Simulation summary

Sc3Au2Al3 (P-62m) | DFT-r2SCAN | width of hyperbolic range 0.00 eV | mean interband ε2 from 800 to 2500 nm 46
ZrW$_{5}$Mo$_{6}$ (Immm, #71) | DFT-r2SCAN | width of hyperbolic range 0.00 eV | mean interband ε2 from 800 to 2500 nm 36